DFT results

formula	space group	system	method	remark	result
Ba3TiSb3	Cmce	-	r2SCAN+rVV10	-	energy above the hull (EAH) 47 meV atom⁻¹; cohesive energy of the solid 3.96 eV/atom; ρ_calc 5.04 g/cc; formation enthalpy with spin-orbit coupling -1.102 eV/atom
tetragonal Al₅Ir	I4/mcm, #140	-	DFT (PBEsol)	-	300 K lattice-scattering resistivity in the basal plane 41.55 μΩ cm; c-axis ρe-ph at 300 K 43.31 μΩ cm; λ 0.337; electron MFP at 300 K 6.941 nm
triclinic ZnCu₃La₇SrO₁₆	P1, #1	-	HSE06 hybrid DFT	-	highest Cu on-site moment magnitude within atom-centered spheres 0.69 Bohr magnetons
orthorhombic Cu₂TlSbS₄	C222₁, #20	-	HSE06 hybrid DFT	-	net spin moment 0.0 μ_B/atom
BaSrPt	I4mm	-	r2SCAN meta-GGA	-	formation energy per atom -0.6 eV/atom
tetragonal Pd₅HfP	P4/mmm, #123	-	r2SCAN meta-GGA	-	mean Bader charge on hafnium atoms 1.87 e; mean Bader charge on palladium atoms -0.36 e; mean Bader charge on phosphorus atoms -0.07 e
tetragonal CdAg₂O₄	I4₁/a, #88	fluorine replacing oxygen, in equilibrium with the phases into which the crystal would decompose	r2SCAN with HSE06 band edges	further charges may be stable	energy of defect formation with the Fermi level at the gap centre 0.45 eV
monoclinic Rb₂NaCoC₆N₆	P2₁/c, #14	-	r2SCAN meta-GGA	-	maximum phonon frequency 2214 1/cm; average phonon frequency 505 1/cm; θD (from mean phonon frequency) 969 K; maximum phonon gap 1584 1/cm; zero-point energy 93.9 meV atom⁻¹; gravimetric heat capacity at constant volume (298 K) 0.718 J/(g K)